First-principles data

Ir2Si/Si (100) contact, with Hf segregation by r²SCAN with HSE06 band edges (remark: this method failed its lab check) => electron Schottky barrier 0.66 eV, hole Schottky barrier 0.46 eV
C5H4BrClCuN [P21/c] by r²SCAN+rVV10 => elastic stiffness C46 1.3 GPa
bixbyite Y2O3, neutral vacant Y site, site 24d at 0.28 0 0.25, Y-rich by r²SCAN => formation enthalpy 13.90 eV
trigonal MgPb2Ba3O6 [P-3m1, #164] by r²SCAN shifted to the HSE06 gap => absorption threshold for vertical transitions at α = 1 μm⁻¹ 3.31 eV, calculated onset–gap separation (E_onset − E_gap) 0.43 eV, absorption threshold for vertical transitions at α = 10 μm⁻¹ 3.52 eV, α_dir(589 nm) 0.00 per μm, photovoltaic efficiency limit of a 0.5 μm film from direct optical transitions 1.9 %
tetragonal HgPdHf4 [P4/mmm, #123] by SevenNet-l3i5 (machine-learned potential) => min. optical phonon freq. at Γ (imag. as negative) 48.02 1/cm
SrY2Si3O10 [P-1] by r²SCAN => energy offset between the first and second valence bands 0.02 eV
tetragonal ZnFeCaP [P4/nmm, #129] by r²SCAN => plasma frequency 4.08 eV, RMS Fermi velocity 4.90 ×10⁵ m/s, bulk resistivity × electron mean free path 18.6 ×10⁻¹⁶ Ω m², plasma frequency along the direction where it is lowest 1.76 eV, maximum plasma frequency 4.84 eV, ρλ product along the best axis 14.4 ×10⁻¹⁶ Ω m²
orthorhombic Ga2Te5 [Cmc2_1, #36] by r²SCAN+rVV10 (remark: without LO-TO splitting) => highest-frequency Γ mode without LO–TO splitting 250 1/cm
Rb2SnSb [Pbcm] by r²SCAN+rVV10 => average Bader volume of Rb 30.5 Å3, average Bader volume of Sn 41.2 Å3, average Bader volume of Sb 51.4 Å3
hexagonal SnCuEr3S7 (11-20) surface [P6_3, #173], Er-terminated, with Er and 3 S beneath by r²SCAN => surface relaxation Δz of the outer Er atoms (relative to the slab center, outward positive) -0.65 Å
orthorhombic TaCu2RbSe4 [Ama2, #40] by r²SCAN+rVV10 (remark: without LO-TO splitting) => highest-frequency Γ mode without LO–TO splitting 292 1/cm
rhombohedral Mg5Ti2 [R-3m, #166] by PBEsol => mean atomic volume 20.3 A^3/atom